Within SevenNet-0 (machine-learned potential), In2GaAlN4 [I-42m, tetragonal] is found to have a cell volume V of 216.0 Å³ and a number of atoms in the cell of 16.